Computed values

RhCo4Ag (P-6) / MACE-MPA-0 (machine-learned potential) / unit-cell volume (6 atoms): 77.26 Å³
B20 MnSi (P213) / DFT-PBEsol / volume of the unit cell: 89.36 Å³ / number of formula units Z: 4
FeTcTiSb (F-43m, no. 216) / DFT-r2SCAN / unit-cell volume: 232.8 Å³ / number of formula units Z: 4
Zr2MoN2 (P4/nmm) / DFT-r2SCAN / conventional cell volume: 129.2 Å³ / number of atoms in the cell: 10
PbHgLi2 (P6_3/mmc, no. 194) / DFT-r2SCAN / cell volume: 186.2 Å³ / number of formula units Z: 2
zinc titanium nitride (I-42d, no. 122) / DFT-r2SCAN / cell volume V (Z = 4): 192.0 Å³ / volume per atom: 12.00 Å³
sodium octafluoroprotactinate(V) (I4/mmm, no. 139) / DFT-r2SCAN / unit cell volume: 318.0 Å³ / number of atoms in the cell: 24
Fe7Co (P-6m2) / SevenNet-l3i5 (machine-learned potential) / volume of the unit cell (Z = 1): 86.61 Å³
C4H10N2O4 (P2_1/c, no. 14) / r2SCAN+D3(BJ) / unit cell volume: 325.8 Å³ / number of atoms in the cell: 40
Na3As-type lithium phosphide / DFT-r2SCAN / unit cell volume (8 atoms): 117.0 Å³ / volume per atom: 14.63 Å³
potassium nickel(IV) periodate (P312, no. 149) / r2SCAN+U / cell volume: 129.2 Å³ / number of formula units Z: 1
InFe2CuSe4 (I-42m, no. 121) / DFT-r2SCAN / unit cell volume: 375.5 Å³ / number of formula units Z: 2
chalcopyrite CuInS2 (I-42d) / vdW-DF2 / unit cell volume: 381.9 Å³ / number of atoms in the cell: 16 / volume per atom: 23.87 Å³
Co4Mn (I4/m, no. 87) / SevenNet-0 (machine-learned potential) / conventional cell volume: 109.1 Å³ / number of formula units Z: 2 / volume per atom: 10.91 Å³
ordered Ta0.5Nb0.5P2 (Cm, no. 8) / PET-MAD-S 1.6 (machine-learned potential) / volume of the unit cell (12 atoms): 192.5 Å³ / volume per atom: 16.04 Å³
ordered Hf0.75Zr0.25S1.5Se0.5 (Cm, no. 8) / MACE-MPA-0+D3(BJ) (machine-learned potential) / unit-cell volume: 534.4 Å³ / number of atoms in the cell: 24
GaAlO3 (Pm-3m) / DFT-PBEsol / cell volume V: 48.08 Å³ / number of formula units Z: 1
Au3SnTa12 (Fm-3, no. 202) / DFT-PBEsol / cell volume V: 1126 Å³ / number of atoms in the cell: 64
germanium / DFT-r2SCAN / unit-cell volume (8 atoms): 183.2 Å³
TiCu2BaS3Se (P1, no. 1) / DFT-r2SCAN / cell volume (8 atoms): 187.9 Å³
ordered NaSe0.5S0.5 (P6_3mc, no. 186) / DFT (LDA) / unit cell volume: 174.5 Å³ / number of atoms in the cell: 8
Ti3Lu (P6_3/mmc, no. 194) / DFT-r2SCAN / unit cell volume: 158.4 Å³ / number of formula units Z: 2 / volume per atom: 19.80 Å³
MoTcFeB2 (Cmmm) / DFT-PBE / volume of the unit cell (Z = 4): 205.8 Å³
PtSi (P63mc) / DFT-PBE / unit cell volume: 78.50 Å³ / number of formula units Z: 2